{"formula": "Sr2ZnSi2", "sg": "C2/m", "xc": "r2SCAN", "first-neighbor distance r(Si–Si) [angstrom]": 2.37, "nearest-neighbour Zn–Si distance [angstrom]": 2.50, "nearest-neighbour Sr–Si distance [angstrom]": 3.16}
{"formula": "Ag2Rb2F5", "sg": "P4/mmm, no. 123", "xc": "r2SCAN", "nearest-neighbour Ag–F distance [angstrom]": 2.19, "nearest-neighbour Rb–F distance [angstrom]": 2.83}
{"formula": "IrCu2Na3O6", "sg": "C2/m, no. 12", "xc": "r²SCAN+U", "nearest-neighbour Ir–O distance [angstrom]": 1.96, "nearest-neighbour Cu–O distance [angstrom]": 2.01, "nearest-neighbour Na–O distance [angstrom]": 2.31}
{"formula": "Ga4CaSrO8", "sg": "Imm2, no. 44", "xc": "r2SCAN", "nearest-neighbour Ga–O distance [angstrom]": 1.82, "nearest-neighbour Ca–O distance [angstrom]": 2.37, "nearest-neighbour Sr–O distance [angstrom]": 2.49}
{"formula": "SnZnAg6", "sg": "P-1, no. 2", "xc": "r2SCAN", "nearest-neighbour Ag–Zn distance [angstrom]": 2.72, "nearest-neighbour Ag–Sn distance [angstrom]": 2.86}
{"formula": "Ti4InC2Bi", "sg": "P-6m2, no. 187", "xc": "r2SCAN", "nearest-neighbour Ti–C distance [angstrom]": 2.14, "nearest-neighbour Ti–Bi distance [angstrom]": 3.02, "nearest-neighbour Ti–In distance [angstrom]": 3.03}
{"formula": "CaBaTl2Cl6", "sg": "P21/c, no. 14", "xc": "r²SCAN+rVV10", "nearest-neighbour Ca–Cl distance [angstrom]": 2.72, "nearest-neighbour Ba–Cl distance [angstrom]": 3.03, "nearest-neighbour Tl–Cl distance [angstrom]": 3.06}
{"formula": "C16H15BrN2O", "sg": "P-1, no. 2", "xc": "r²SCAN+rVV10", "nearest-neighbour H–N distance [angstrom]": 1.02, "nearest-neighbour C–H distance [angstrom]": 1.08, "nearest-neighbour C–O distance [angstrom]": 1.24, "nearest-neighbour C–N distance [angstrom]": 1.36, "first-neighbor distance r(C–C) [angstrom]": 1.38, "nearest-neighbour C–Br distance [angstrom]": 1.90}
{"formula": "InV4C3", "sg": "P63/mmc, no. 194", "xc": "r2SCAN", "nearest-neighbour V–C distance [angstrom]": 1.99, "nearest-neighbour V–In distance [angstrom]": 2.91}
{"formula": "RuS2", "sg": "Pnnm", "xc": "r2SCAN", "first-neighbor distance r(S–S) [angstrom]": 2.23, "nearest-neighbour Ru–S distance [angstrom]": 2.34}
{"formula": "EuMo6S8", "sg": "R-3", "xc": "r2SCAN", "nearest-neighbour Mo–S distance [angstrom]": 2.40, "nearest-neighbour Eu–S distance [angstrom]": 2.81}
{"formula": "In2Sc6ON", "sg": "Fm-3m, no. 225", "xc": "r2SCAN", "nearest-neighbour Sc–N distance [angstrom]": 2.20, "nearest-neighbour Sc–O distance [angstrom]": 2.25, "nearest-neighbour Sc–In distance [angstrom]": 3.14}
{"formula": "In2RhZr", "sg": "I4/mmm, no. 139", "xc": "r2SCAN", "nearest-neighbour Rh–In distance [angstrom]": 2.76, "nearest-neighbour Zr–Rh distance [angstrom]": 2.87, "first-neighbor distance r(In–In) [angstrom]": 3.10}
{"formula": "AgLiBr2", "sg": "P3m1, no. 156", "xc": "r²SCAN+rVV10", "nearest-neighbour Li–Br distance [angstrom]": 2.51, "nearest-neighbour Ag–Br distance [angstrom]": 2.65}
{"formula": "YZn3P3", "sg": "P63/mmc", "xc": "r2SCAN", "nearest-neighbour Zn–P distance [angstrom]": 2.29, "nearest-neighbour Y–P distance [angstrom]": 2.84}
{"formula": "HgTiAs2O8", "sg": "C2/m, no. 12", "xc": "r2SCAN", "nearest-neighbour As–O distance [angstrom]": 1.68, "nearest-neighbour Ti–O distance [angstrom]": 1.90, "nearest-neighbour Hg–O distance [angstrom]": 2.03}
{"formula": "Y6PS5", "sg": "C2/m, no. 12", "xc": "r2SCAN", "nearest-neighbour Y–P distance [angstrom]": 2.72, "nearest-neighbour Y–S distance [angstrom]": 2.77}
{"formula": "ZnBa2SbP", "sg": "P21/m, no. 11", "xc": "r²SCAN+rVV10", "nearest-neighbour Zn–P distance [angstrom]": 2.26, "nearest-neighbour Zn–Sb distance [angstrom]": 2.70, "nearest-neighbour Ba–P distance [angstrom]": 3.06}
{"formula": "Sc2Ni3Si", "sg": "R-3m", "xc": "r2SCAN", "nearest-neighbour Ni–Si distance [angstrom]": 2.40, "nearest-neighbour Sc–Ni distance [angstrom]": 2.80}
{"formula": "Co2CrGe", "sg": "Fm-3m", "xc": "r2SCAN", "nearest-neighbour Co–Cr distance [angstrom]": 2.46, "nearest-neighbour Co–Ge distance [angstrom]": 2.46}
{"formula": "Ir2AcBa3O9", "sg": "P63/mmc, no. 194", "xc": "r2SCAN", "nearest-neighbour Ir–O distance [angstrom]": 1.94, "nearest-neighbour Ac–O distance [angstrom]": 2.42, "nearest-neighbour Ba–O distance [angstrom]": 2.75}
{"formula": "Ca2CmO4", "sg": "Pbam, no. 55", "xc": "r2SCAN", "Cm–O nearest-neighbor distance [angstrom]": 2.12, "nearest-neighbour Ca–O distance [angstrom]": 2.27}
{"formula": "C26H34Cl4NOPPd", "sg": "P1", "xc": "r²SCAN+rVV10", "nearest-neighbour H–C distance [angstrom]": 1.08, "nearest-neighbour N–C distance [angstrom]": 1.29, "nearest-neighbour C–O distance [angstrom]": 1.33, "first-neighbor distance r(C–C) [angstrom]": 1.39, "nearest-neighbour C–P distance [angstrom]": 1.66, "nearest-neighbour C–Cl distance [angstrom]": 1.77}
{"formula": "Cu2Ca2As3", "sg": "Cmcm, no. 63", "xc": "r2SCAN", "nearest-neighbour Cu–As distance [angstrom]": 2.46, "nearest-neighbour Ca–Cu distance [angstrom]": 2.95, "nearest-neighbour Ca–As distance [angstrom]": 2.96}
{"formula": "NbAuS3", "sg": "P21/m, no. 11", "xc": "r²SCAN+rVV10", "nearest-neighbour Au–S distance [angstrom]": 2.29, "nearest-neighbour Nb–S distance [angstrom]": 2.48}
{"formula": "Co8NbHf3", "sg": "R3m, no. 160", "xc": "r2SCAN", "first-neighbor distance r(Co–Co) [angstrom]": 2.42, "nearest-neighbour Hf–Co distance [angstrom]": 2.79, "nearest-neighbour Nb–Co distance [angstrom]": 2.79}
{"formula": "CoTa", "sg": "R-3m, no. 166", "xc": "r2SCAN", "first-neighbor distance r(Co–Co) [angstrom]": 2.39, "nearest-neighbour Ta–Co distance [angstrom]": 2.52, "first-neighbor distance r(Ta–Ta) [angstrom]": 2.60}
{"formula": "InPd2RuSc4", "sg": "R-3m, no. 166", "xc": "r2SCAN", "nearest-neighbour Sc–Ru distance [angstrom]": 2.67, "nearest-neighbour Sc–Pd distance [angstrom]": 2.77, "nearest-neighbour Sc–In distance [angstrom]": 2.97}
{"formula": "Zn2RhMn", "sg": "Fm-3m, no. 225", "xc": "r2SCAN", "nearest-neighbour Mn–Zn distance [angstrom]": 2.61, "nearest-neighbour Rh–Zn distance [angstrom]": 2.61}
{"formula": "Sn2InCa", "sg": "P4/mmm, no. 123", "xc": "r2SCAN", "nearest-neighbour Ca–Sn distance [angstrom]": 3.32, "nearest-neighbour In–Sn distance [angstrom]": 3.32}
{"formula": "V4O3F9", "sg": "C2", "xc": "r²SCAN+U", "nearest-neighbour V–O distance [angstrom]": 1.64, "nearest-neighbour V–F distance [angstrom]": 1.92}
{"formula": "Cm2RuH6", "sg": "Fm-3m", "xc": "r2SCAN", "nearest-neighbour Ru–H distance [angstrom]": 1.74, "Cm–H nearest-neighbor distance [angstrom]": 2.57}